When a film of BaF2(110) (Fm-3m) on Cu2O(110) (Pn-3m) is calculated with r2SCAN+rVV10, the shortest nearest-neighbor distance across the interface is 2.08 Å.

We ran r²SCAN on Mg2CrRh9 (space group P4/mmm) and found that its 3d orbital population per Cr atom (occupied states) is 4.9, its Cr 3d-band center vs. EF (occupied states) is -2.39 eV, its 4d orbital population per Rh atom (occupied states) is 8.3 and its Rh 4d-band center vs. EF (occupied states) is -2.66 eV.

When a F interstitial in AlInZnO4 (space group Cmcm) is calculated with the study of a defect (r2SCAN, against HSE06's band edges, with one trapped carrier's self-interaction removed), the defect formation energy at mid-gap under the most favorable growth conditions is 2.69 eV and the E_f(F_i) at EF = E_VBM + Eg/2 with μ_F at its elemental value is -0.18 eV.

We ran GGA-PBEsol on AlBNP (space group P3m1) and found that its frequency of the lowest Γ-point optical mode (negative values denote imaginary frequencies) is 178.1 cm-1, its Tr(κL)/3 at room temperature is 195.8 W/(m K), its in-plane (⊥ c) lattice thermal conductivity at room temperature is 231.9 W/(m K), its c-axis κ_lat at room temperature is 123.5 W/(m K) and its directionally averaged lattice thermal conductivity at room temperature without isotope scattering is 200.1 W/(m K).

We ran rev-vdW-DF2 on NiScLiSi (space group F-43m) (-1.2% equibiaxial strain in (001)) and found that its volume per atom is 13.0 A^3/atom.

When SnCd8Be7Si16As32 (space group I-4) is calculated with HSE, the ΔHf is -0.15 eV/atom.

When AuAsTe4 (space group C2/m) is calculated with MGGAC, the average DOS within approximately ±0.2 eV of the Fermi level is 0.479 states/eV per atom.

When Fe3Ta4 (space group P6/mmm) is calculated with r²SCAN, the spectral reflectance R(λ) at 450 nm is 62 %, the spectral reflectance R(λ) at 550 nm is 58 %, the spectral reflectance R(λ) at 633 nm is 59 % and the spectral reflectance R(λ) at 650 nm is 59 %.

When TiSr3O5 (space group I4/mcm) is calculated with r²SCAN, the electron eff. mass (ab plane) is 1.8 m_0 and the effective mass of electrons along the crystallographic c axis is 1.0 m_0.

We ran r2SCAN+rVV10 on Rb6OBr4 (space group R-3c) and found that its Pugh ratio (K/G) is 1.68, its longitudinal sound velocity is 2.75 km/s, its sound velocity vT (shear mode) is 1.58 km/s, its Debye sound velocity vD is 1.76 km/s, its ΘD is 159 K and its lower limit of lattice thermal conductivity is 0.30 W/(m K).

When Ca3SiF2 (space group Cmcm) is calculated with r²SCAN, the frequency of the lowest Γ-point optical mode (negative values denote imaginary frequencies) is 65.11 cm-1, the relative permittivity εr (electronic contribution, averaged over directions) is 8.391 and the zero-frequency electronic refractive index (directional average) is 2.897.

When Ir2RhLa6N (space group R3) is calculated with r²SCAN, the ⟨V_Bader⟩(La) is 26.4 Å³, the ⟨V_Bader⟩(Rh) is 31.4 Å³, the ⟨V_Bader⟩(Ir) is 36.3 Å³ and the ⟨V_Bader⟩(N) is 17.3 Å³.

When RhNi4Ti (space group P6/mmm) is calculated with r²SCAN, the Curie temperature is 167 K, the mean-field ordering temperature is 232 K, the Curie–Weiss θ is 232 K and the magnon energy bandwidth is 653 meV.

We ran r2SCAN+rVV10 on recoil-free γ-ray resonance absorption by neptunium-237 in Np3ScRb4S8 (space group R-3m) and found that its chemical isomer shift of neptunium with respect to NpAl2 is 21 mm/s.

When ordered Mg0.5Zn0.25Cd0.25S (space group I-4) is calculated with MACE-MPA-0 (machine-learned potential), the Voigt–Reuss–Hill shear modulus is 21.32 GPa, the E_Hill is 57.02 GPa, the C11 is 74.73 GPa, the C12 is 49.96 GPa, the C13 is 50.17 GPa and the C33 is 75.84 GPa.

We ran r²SCAN on MoCrAs4 (space group Cm) and found that its C44 is 94.5 GPa, its C55 is 86.3 GPa, its C66 is 74.6 GPa, its C15 is 1.7 GPa, its C25 is 13.2 GPa and its C35 is -3.1 GPa.

We ran r²SCAN on FeMnV6 (space group P4/mmm) and found that its ρ × λ (worst axis) is 7.91 ×10⁻¹⁶ Ω m² and its current spin polarisation P is -41 %.

We ran HSE06+D3(BJ) on LaH2I (space group R-3m) and found that its frequency of the lowest Γ-point optical mode (negative values denote imaginary frequencies) is 39.06 cm-1.

We ran r²SCAN on ordered Sn0.875Si0.125O2 (space group Immm) (remark: no self-trapped carrier was found) and found that its energy gain on self-trapping of an excess electron is 0.00 eV and its self-trapping energy EST of an electron polaron on a metal or metalloid atom is 0.00 eV.

We ran r²SCAN on Sr5B4TeO14 (space group P4/mnc) and found that its electronic dielectric constant is 3.09, its ionic contribution to the dielectric constant is 11.1, its real part of the refractive index is 1.76, its double refraction is 0.030, its below-bandgap Fresnel reflectance is 0.075 and its optical polarizability is 29.6 Å³ per formula unit.

We ran GGA-PBEsol on CdCN2 (space group I-42d) (-0.75% equibiaxial strain in (100)) (remark: without LO-TO splitting) and found that its highest Γ-point phonon frequency is 2064 cm-1.

When Ti6Zr3CN2 (space group C2/m) is calculated with AM05, the ΔHf is -0.95 eV/atom.

When CrTiMoO6 (space group P42nm) is calculated with r2SCAN+U, the lattice vibrational free energy at 50 K is 73 meV/atom, the lattice vibrational free energy at 100 K is 73 meV/atom, the lattice vibrational free energy at 200 K is 66 meV/atom, the lattice vibrational free energy at 298 K is 53 meV/atom, the lattice vibrational free energy at 600 K is -22 meV/atom and the lattice vibrational free energy at 1000 K is -175 meV/atom.

When InZnAg3 (space group P-1) is calculated with r²SCAN, the net magnetic moment μ is 0.00 Bohr magnetons per atom.

When Co2PtTi (space group P21/m) is calculated with r²SCAN, the volume per atom is 13.1 A^3/atom.

When PdRhLaSb2 (space group P4/nmm) is calculated with r²SCAN, the density of states at the Fermi energy including spin-orbit interaction is 0.40 per eV per atom.

We ran r2SCAN+rVV10 with HSE06 band edges on Zn(0001) on Hf-ended SrHfO3(101) (orthorhombic perovskite structure) and found that its n-type Schottky barrier height is 2.53 eV.

We ran r²SCAN on the S–Se exchange defect in Sc2SeS2 (space group Immm) (charge: 0) and found that its antisite pair formation energy (nearby sites) is 0.17 eV.

When In4GeS4 (space group Pa-3) is calculated with HSE, the calculated VBM–CBM gap is 2.01 eV.

We ran r²SCAN on a (20-25)-oriented surface of Pt6Fe7 (space group R-3m) and found that its work function Φ is 4.68 eV.

When Zn2CdTe3 (space group Cc) (+1.5% (001) biaxial strain, out-of-plane dimension fixed) is calculated with GGA-PBEsol, the frequency of the lowest Γ-point optical mode (negative values denote imaginary frequencies) is 36.55 cm-1.

When the InxGa1−xAs (x = 0.375)/InxAl1−xAs (x = 0.125) heterojunction on a (001) In0.125Ga0.875As substrate is calculated with HSE06 with spin–orbit coupling, the barrier height for electrons going from In0.375Ga0.625As to In0.125Al0.875As is 0.598 eV, the barrier height for holes going from In0.375Ga0.625As to In0.125Al0.875As is 0.560 eV, the calculated bandgap of In0.375Ga0.625As is 0.792 eV and the calculated bandgap of In0.125Al0.875As is 1.95 eV.